First-principles data

At the DFT (r2SCAN) level, Mn3Pd4Al (space group I4/mmm, tetragonal) shows a mean Bader charge on manganese atoms of 0.79 e, a mean Bader charge on palladium atoms of -1.00 e and a mean Bader charge on aluminum atoms of 1.65 e.
At the DFT (r2SCAN) level, SnTa3Se6 (space group P63/mcm, hexagonal) shows a Sn 5s contribution to N(E_F) in states per eV per Sn atom of 0.011, a Sn 5p contribution to N(E_F) in states per eV per Sn atom of 0.13, a Ta 5d contribution to N(E_F) in states per eV per Ta atom of 0.76 and a Se 4p contribution to N(E_F) in states per eV per Se atom of 0.072.
According to r2SCAN+rVV10, amorphous Hf0.36La0.34Zr0.3O1.83 (remark: a learned potential made the glass) has a mass density (ρ) of 7.153 g/cm^3, a Young's modulus of elasticity of 115.073 GPa, a mean cation coordination number of 6.615, a bond length (mean) of 2.261 angstrom and an E_form of -3.742 eV atom⁻¹.
At the DFT (PBEsol) level, CrFe2Ni9 (space group P4/mmm, tetragonal) shows a softest optical mode frequency at q = 0 (negative if unstable) of 120.5 cm^-1.
According to DFT (r2SCAN), SrPt3As (space group P4mm, tetragonal) (remark: metallic, and in good metals electrons carry most of the heat) has a Pugh ratio (K/G) of 2.94, a P-wave velocity V_P of 3.85 km s⁻¹, a speed of sound (transverse waves) of 1.86 km s⁻¹, a mean sound speed of 2.09 km s⁻¹, a θ_Debye of 232 K and a κ_ph,min of 0.59 W m-1 K-1.
At the r2SCAN+D3(BJ) level, HfTe5 (hafnium pentatelluride) (space group Cmcm, orthorhombic) (+3% uniaxial strain along [001]) shows a mean lateral strain ε_lat of -0.588 %.
At the rVV10 level, SnZr3SSe7 (space group P3m1, trigonal) shows an effective mass of electrons of 0.49 mₑ.
According to r2SCAN+U, Ni2PtF8 (space group C2/m, monoclinic) (remark: without LO-TO splitting) has a highest optical phonon frequency at Γ of 620 cm^-1.
According to r2SCAN+rVV10, Ti(10-10) (P63/mmc) grown on Cu2CdGeS4(010) (Pmn21) has a shortest interatomic distance across the interface of 2.31 angstrom and an interfacial dipole of -1.13 eV.
At the DFT (r2SCAN) level, VP4 on top of 3C-SiC(110) shows an areal energy density of the interface of 1.94 J m-2.
At the DFT (r2SCAN) level, TiNbAl6 (space group P4/mmm, tetragonal) shows a maximum ρλ over the transport axes of 33.4 ×10⁻¹⁶ Ω m².
At the r2SCAN + SOC level, electrons as charge carriers in CaBi2Se4 (space group R-3m, rhombohedral) (remark: The undoped crystal's own electrons and holes change the coefficient by 10 μV/K or more up to 10¹⁸ per cm³ at 600 K and up to 10¹⁹ at 900 K, and the second set's often at heavier doping and lower temperature too. Those values hang on the gap, and on giving electrons and holes the same relaxation time. r2SCAN usually makes a gap too narrow. HSE06 gives these bands a gap of 0.58 eV) shows an absolute Seebeck coefficient S(T = 300 K) at doping level N = 1e+18 cm⁻³ of -300 uV/K, an absolute Seebeck coefficient S(T = 300 K) at doping level N = 1e+19 cm⁻³ of -131 uV/K and an absolute Seebeck coefficient S(T = 300 K) at doping level N = 1e+20 cm⁻³ of -41 uV/K.